| Compound | Space group | Theory | Second-order elastic constant C11 [GPa] | Second-order elastic constant C12 [GPa] | Second-order elastic constant C13 [GPa] | Second-order elastic constant C22 [GPa] | Second-order elastic constant C23 [GPa] | Second-order elastic constant C33 [GPa] |
|---|---|---|---|---|---|---|---|---|
| MgAg4Al intermetallic | Amm2, orthorhombic | r2SCAN meta-GGA | 115 | 90.7 | 79.1 | 98.4 | 89.1 | 114 |